Simulation summary

Gd5Sn3 (P6_3/mcm, No. 193) / DFT (r2SCAN) / unit-cell volume: 475.7 Å³ / number of formula units Z: 2
TiNbC (P3m1) / SevenNet-l3i5 (machine-learned potential) / unit-cell volume (Z = 1): 41.42 Å³ / volume per atom: 13.81 Å³
BaAg2SnSe3Te (P1, No. 1) / DFT (PBEsol) / unit-cell volume (Z = 1): 227.4 Å³ / volume per atom: 28.42 Å³
beta-LiAsSe2 / hybrid DFT (HSE06) / unit-cell volume: 363.5 Å³ / number of formula units Z: 4
LiPt6Zn2 (P4_2/mnm, No. 136) / DFT (r2SCAN) / unit-cell volume (18 atoms): 258.5 Å³
V5Si3N (P6_3/mcm, No. 193) / DFT (r2SCAN) / unit-cell volume (18 atoms): 212.2 Å³
Hf2VC3 (I4/mmm) / SevenNet-0 (machine-learned potential) / unit-cell volume: 137.9 Å³ / number of atoms in the cell: 12
BaMgAu (P4/nmm, No. 129) / WC (remark: doubtful: it relaxed to a cell whose proportions differ from the given one's by over 8%) / unit-cell volume (Z = 2): 172.4 Å³
HfTa2N3 (P-3m1, No. 164) / AM05 / unit-cell volume: 64.10 Å³ / number of formula units Z: 1
CsTiTe2 (C2/c, No. 15) / PET-OMat-S+D3(BJ) (machine-learned potential) / unit-cell volume (Z = 4): 634.0 Å³ / volume per atom: 39.62 Å³
Pb2TeS (P4/mmm, No. 123) / rSCAN / unit-cell volume: 123.7 Å³ / number of formula units Z: 1
Pb3S2Se (I4/mmm, No. 139) / SevenNet-0 (machine-learned potential) / unit-cell volume (Z = 2): 337.2 Å³ / volume per atom: 28.10 Å³
InBr3 (C2/m) / DFT-LDA / unit-cell volume (Z = 4): 466.4 Å³ / volume per atom: 29.15 Å³
Sc2FeAl (P4/mmm, No. 123) / DFT (r2SCAN) / unit-cell volume: 72.40 Å³ / number of atoms in the cell: 4 / volume per atom: 18.10 Å³
HgZnS2 (R3m, No. 160) / DFT (r2SCAN) / unit-cell volume (hexagonal axes): 271.8 Å³ / number of formula units Z: 3
D023 zirconium trialuminide (I4/mmm, No. 139) / PET-OMAD-S (machine-learned potential) / unit-cell volume: 272.7 Å³ / number of formula units Z: 4